Computed values

Calculations on B8FeMn (P2/m, monoclinic) with r²SCAN yield a volume of the conventional unit cell (Z = 1) of 71.53 Å³.
Calculations on LaLiSSrTe2 (Cmcm, orthorhombic) with PET-OMat-S (machine-learned potential) yield a unit cell volume of 712.0 Å³, a number of atoms in the cell of 24 and a volume per atom of 29.67 Å³.
Calculations on LuO3Sc (R3c, rhombohedral) with GGA-PBEsol yield a unit cell volume (hexagonal axes, Z = 6) of 370.7 Å³.
With r²SCAN, we obtain for FeSi3 (Fm-3m, cubic) a cell volume of 190.5 Å³ and a number of formula units Z of 4.
Calculations on BN3Zn3 (P63/mmc, hexagonal) with r²SCAN+rVV10 yield a unit cell volume of 161.3 Å³, a number of formula units Z of 2 and a volume per atom of 11.52 Å³.
With PET-OMat-S (machine-learned potential), we obtain for Pb3SSeTe (P3m1, trigonal) a volume of the conventional unit cell (6 atoms) of 184.2 Å³ and a volume per atom of 30.70 Å³.
With GGA-PBEsol, we obtain for NbO4Sc (C2/c, monoclinic) a unit-cell volume of 259.3 Å³ and a number of atoms in the cell of 24.
Calculations on CuGa2N4V (P-3m1, trigonal) with r²SCAN yield a unit cell volume of 89.04 Å³ and a number of formula units Z of 1.
With r²SCAN, we obtain for Mg3PdZn2 (P4/mmm) a unit cell volume (6 atoms) of 100.5 Å³.
Calculations on AgHfSi (P-6m2, hexagonal) with r²SCAN yield a unit-cell volume of 51.09 Å³ and a number of formula units Z of 1.
With r²SCAN, we obtain for PdScTh (Pnma, orthorhombic) a unit-cell volume of 289.1 Å³ and a number of formula units Z of 4.
With GGA-PBE, we obtain for PtSi3Zr4 (Pm, monoclinic) a cell volume V (8 atoms) of 147.9 Å³.
With r²SCAN+U, we obtain for LaCu2O4 (C2/c) a unit cell volume of 337.7 Å³ and a number of atoms in the cell of 28.
With PET-MAD-S 1.6 (machine-learned potential), we obtain for C2NbTaW (P2/m, monoclinic) a cell volume V (10 atoms) of 123.7 Å³ and a volume per atom of 12.37 Å³.
With r²SCAN+rVV10, we obtain for La4S4Te3 (C2/m, monoclinic) a cell volume (Z = 2) of 705.8 Å³ and a volume per atom of 32.08 Å³.
With r²SCAN, we obtain for MgPd4Sb (Cmmm) a volume of the conventional unit cell of 193.0 Å³, a number of formula units Z of 2 and a volume per atom of 16.08 Å³.
Calculations on AlW (Fd-3m, cubic) with MS1 yield a unit cell volume of 239.6 Å³ and a number of atoms in the cell of 16.
With r²SCAN+rVV10, we obtain for KNaV2N4 (P21/m) a unit cell volume of 213.8 Å³, a number of formula units Z of 2 and a volume per atom of 13.36 Å³.
With optB86b-vdW, we obtain for Tl2BaTe2 (R-3m) a unit-cell volume (hexagonal axes, 15 atoms) of 576.5 Å³ and a volume per atom of 38.43 Å³.
With GGA-PBEsol, we obtain for CoGe2 (I4/mmm, tetragonal) a unit cell volume (Z = 2) of 82.45 Å³.
Calculations on Cu5Fe3 (I4/mmm, tetragonal) with r²SCAN yield a unit cell volume of 189.1 Å³, a number of atoms in the cell of 16 and a volume per atom of 11.82 Å³.
With r²SCAN+U, we obtain for MnO6Sr2U (R-3, rhombohedral) a cell volume (hexagonal axes, 30 atoms) of 428.4 Å³.
With GGA-PBEsol, we obtain for Al2BiLaO6 (P42/mcm, tetragonal) a volume of the unit cell of 214.7 Å³, a number of formula units Z of 2 and a volume per atom of 10.74 Å³.
Calculations on Hf2N3Na (P-3m1, trigonal) with r²SCAN yield a volume of the conventional unit cell of 75.51 Å³ and a number of atoms in the cell of 6.
Calculations on As2Ga3In2N3 (C2, monoclinic) with PET-MAD-S 1.6 (machine-learned potential) yield a cell volume (Z = 2) of 339.5 Å³.
With r²SCAN, we obtain for HoLi3Sb2 (P-3m1, trigonal) a unit cell volume of 126.4 Å³ and a number of formula units Z of 1.
With r²SCAN, we obtain for BrClPb (P4/nmm, tetragonal) a conventional cell volume of 185.7 Å³ and a number of atoms in the cell of 6.
With GGA-PBEsol, we obtain for Al4Co2CuPt (P1, triclinic) a volume of the conventional unit cell of 102.3 Å³, a number of atoms in the cell of 8 and a volume per atom of 12.79 Å³.
Calculations on Cd3S2Se (Imm2, orthorhombic) with r²SCAN yield a volume of the unit cell (12 atoms) of 317.8 Å³ and a volume per atom of 26.48 Å³.
Calculations on Mg5S4SnTe2 (P3m1, trigonal) with MS0 yield a unit cell volume of 334.3 Å³ and a number of formula units Z of 1.
With r²SCAN+U, we obtain for Ag6F12Ni (R-3, rhombohedral) a volume of the unit cell (hexagonal axes) of 804.3 Å³ and a number of formula units Z of 3.
Calculations on SnO2 (P6222) with rigid-ion Morse (force field) yield a unit cell volume (Z = 3) of 216.3 Å³.